{"formula": "La3RuPd2 intermetallic", "sg": "Cmmm, no. 65", "xc": "r²SCAN", "energy above hull [meV/atom]": 69, "cohesive energy [eV/atom]": 4.96, "states at Fermi level [per eV per atom]": 0.58, "unenhanced Sommerfeld coefficient [mJ/(mol K²)]": 8.22, "density [g/cm³]": 8.48}
{"formula": "thallium copper palladium bromide (Tl3Cu2PdBr8)", "sg": "P-3m1, no. 164", "xc": "r2SCAN+rVV10", "energy above hull [meV/atom]": 57, "cohesive energy [eV/atom]": 2.85, "states at Fermi level [per eV per atom]": 0.29, "unenhanced Sommerfeld coefficient [mJ/(mol K²)]": 9.5, "density [g/cm³]": 6.04, "formation energy with spin-orbit coupling [eV/atom]": -0.550}
{"formula": "Pd9Ge2Bi", "sg": "P4/mmm, no. 123", "xc": "r²SCAN", "energy above hull [meV/atom]": 70, "cohesive energy [eV/atom]": 4.21, "states at Fermi level [per eV per atom]": 0.25, "unenhanced Sommerfeld coefficient [mJ/(mol K²)]": 7.1, "density [g/cm³]": 11.63, "formation energy with spin-orbit coupling [eV/atom]": -0.282}
{"formula": "Pt4Cu intermetallic", "sg": "R-3m, no. 166", "xc": "r²SCAN", "energy above hull [meV/atom]": 50, "cohesive energy [eV/atom]": 5.39, "states at Fermi level [per eV per atom]": 1.20, "unenhanced Sommerfeld coefficient [mJ/(mol K²)]": 14.15, "density [g/cm³]": 19.14, "formation energy with spin-orbit coupling [eV/atom]": -0.064}
{"formula": "La2MgZn3Ga4", "sg": "P-4m2", "xc": "r²SCAN", "energy above hull [meV/atom]": 23, "cohesive energy [eV/atom]": 3.08, "states at Fermi level [per eV per atom]": 0.31, "unenhanced Sommerfeld coefficient [mJ/(mol K²)]": 7.2, "density [g/cm³]": 6.37}
{"formula": "YIn2Sn", "sg": "P4/mmm", "xc": "r²SCAN", "energy above hull [meV/atom]": 13, "cohesive energy [eV/atom]": 3.54, "states at Fermi level [per eV per atom]": 0.42, "unenhanced Sommerfeld coefficient [mJ/(mol K²)]": 4.00, "density [g/cm³]": 7.24, "formation energy with spin-orbit coupling [eV/atom]": -0.502}
{"formula": "palladium tin boride (Pd6SnB2)", "sg": "C2/m, no. 12", "xc": "r²SCAN", "energy above hull [meV/atom]": 71, "cohesive energy [eV/atom]": 4.76, "states at Fermi level [per eV per atom]": 0.31, "unenhanced Sommerfeld coefficient [mJ/(mol K²)]": 6.57, "density [g/cm³]": 9.92, "formation energy with spin-orbit coupling [eV/atom]": -0.285}
{"formula": "calcium cerium uranium nitride (Ca3Ce2UN6)", "sg": "C2/m, no. 12", "xc": "r²SCAN", "energy above hull [meV/atom]": 7, "cohesive energy [eV/atom]": 5.61, "states at Fermi level [per eV per atom]": 0.58, "unenhanced Sommerfeld coefficient [mJ/(mol K²)]": 16.4, "density [g/cm³]": 6.39, "formation energy with spin-orbit coupling [eV/atom]": -1.591}
{"formula": "WPt12Sn3 intermetallic", "sg": "P4/mmm, no. 123", "xc": "r²SCAN", "energy above hull [meV/atom]": 50, "cohesive energy [eV/atom]": 5.69, "states at Fermi level [per eV per atom]": 0.39, "unenhanced Sommerfeld coefficient [mJ/(mol K²)]": 14.9, "density [g/cm³]": 18.57}
{"formula": "Zr3Ag2Zn4", "sg": "P-3m1", "xc": "r²SCAN", "energy above hull [meV/atom]": 100, "cohesive energy [eV/atom]": 3.37, "states at Fermi level [per eV per atom]": 0.32, "unenhanced Sommerfeld coefficient [mJ/(mol K²)]": 6.84, "density [g/cm³]": 7.91}
{"formula": "Sc3Mg2Cu3 intermetallic", "sg": "Immm, no. 71", "xc": "r²SCAN", "energy above hull [meV/atom]": 47, "cohesive energy [eV/atom]": 3.56, "states at Fermi level [per eV per atom]": 0.66, "unenhanced Sommerfeld coefficient [mJ/(mol K²)]": 12.32, "density [g/cm³]": 4.26}
{"formula": "La2CoAg", "sg": "P21/m", "xc": "r²SCAN", "energy above hull [meV/atom]": 68, "cohesive energy [eV/atom]": 3.97, "states at Fermi level [per eV per atom]": 0.59, "unenhanced Sommerfeld coefficient [mJ/(mol K²)]": 5.56, "density [g/cm³]": 7.13}
{"formula": "Ti5NbPt6 intermetallic", "sg": "Cmmm, no. 65", "xc": "r²SCAN", "energy above hull [meV/atom]": 29, "cohesive energy [eV/atom]": 6.26, "states at Fermi level [per eV per atom]": 0.68, "unenhanced Sommerfeld coefficient [mJ/(mol K²)]": 19.3, "density [g/cm³]": 13.44, "formation energy with spin-orbit coupling [eV/atom]": -0.919}
{"formula": "Sr2Pd3PtZn4 intermetallic", "sg": "P-4m2, no. 115", "xc": "r²SCAN", "energy above hull [meV/atom]": 34, "cohesive energy [eV/atom]": 3.38, "states at Fermi level [per eV per atom]": 0.25, "unenhanced Sommerfeld coefficient [mJ/(mol K²)]": 5.8, "density [g/cm³]": 8.06, "formation energy with spin-orbit coupling [eV/atom]": -0.618}
{"formula": "Hf4CO", "sg": "P21/c, no. 14", "xc": "r²SCAN", "energy above hull [meV/atom]": 62, "cohesive energy [eV/atom]": 7.28, "states at Fermi level [per eV per atom]": 0.31, "unenhanced Sommerfeld coefficient [mJ/(mol K²)]": 4.32, "density [g/cm³]": 13.07, "formation energy with spin-orbit coupling [eV/atom]": -1.297}
{"formula": "Ta5Mo4Ni intermetallic", "sg": "P4/mmm, no. 123", "xc": "r²SCAN", "energy above hull [meV/atom]": 41, "cohesive energy [eV/atom]": 6.87, "states at Fermi level [per eV per atom]": 0.67, "unenhanced Sommerfeld coefficient [mJ/(mol K²)]": 15.8, "density [g/cm³]": 13.79, "formation energy with spin-orbit coupling [eV/atom]": -0.183}
{"formula": "Nb2Rh3In intermetallic", "sg": "P4/mmm, no. 123", "xc": "r²SCAN", "energy above hull [meV/atom]": 31, "cohesive energy [eV/atom]": 5.73, "states at Fermi level [per eV per atom]": 0.72, "unenhanced Sommerfeld coefficient [mJ/(mol K²)]": 10.14, "density [g/cm³]": 10.58}
{"formula": "europium nickel silicide (Eu2Ni2Si)", "sg": "Immm, no. 71", "xc": "r²SCAN", "energy above hull [meV/atom]": 43, "cohesive energy [eV/atom]": 4.09, "states at Fermi level [per eV per atom]": 0.86, "unenhanced Sommerfeld coefficient [mJ/(mol K²)]": 10.15, "density [g/cm³]": 7.70}
{"formula": "titanium aluminum nitride (Ti3AlN)", "sg": "Cmcm, no. 63", "xc": "r²SCAN", "energy above hull [meV/atom]": 0.0, "cohesive energy [eV/atom]": 5.57, "states at Fermi level [per eV per atom]": 0.55, "unenhanced Sommerfeld coefficient [mJ/(mol K²)]": 6.50, "density [g/cm³]": 4.44}
{"formula": "Ti2VZn intermetallic", "sg": "P4/mmm, no. 123", "xc": "r²SCAN", "energy above hull [meV/atom]": 0.0, "cohesive energy [eV/atom]": 4.02, "states at Fermi level [per eV per atom]": 0.58, "unenhanced Sommerfeld coefficient [mJ/(mol K²)]": 5.44, "density [g/cm³]": 5.61}
{"formula": "ZrCoRhGa", "sg": "F-43m", "xc": "r²SCAN", "energy above hull [meV/atom]": 10, "cohesive energy [eV/atom]": 5.35, "states at Fermi level [per eV per atom]": 0.30, "unenhanced Sommerfeld coefficient [mJ/(mol K²)]": 2.80, "density [g/cm³]": 9.01}
{"formula": "scandium cobalt germanide (ScCo4Ge6)", "sg": "I-42m, no. 121", "xc": "r²SCAN", "energy above hull [meV/atom]": 14, "cohesive energy [eV/atom]": 4.44, "states at Fermi level [per eV per atom]": 0.46, "unenhanced Sommerfeld coefficient [mJ/(mol K²)]": 12.0, "density [g/cm³]": 7.40}
{"formula": "MgNbZn2 intermetallic", "sg": "P4/mmm, no. 123", "xc": "r²SCAN", "energy above hull [meV/atom]": 79, "cohesive energy [eV/atom]": 2.87, "states at Fermi level [per eV per atom]": 0.27, "unenhanced Sommerfeld coefficient [mJ/(mol K²)]": 2.56, "density [g/cm³]": 6.34}
{"formula": "bismuth platinum oxide (Bi3PtO7)", "sg": "C2221, no. 20", "xc": "r²SCAN", "energy above hull [meV/atom]": 50, "cohesive energy [eV/atom]": 4.00, "states at Fermi level [per eV per atom]": 0.30, "unenhanced Sommerfeld coefficient [mJ/(mol K²)]": 7.8, "density [g/cm³]": 9.97, "formation energy with spin-orbit coupling [eV/atom]": -0.929}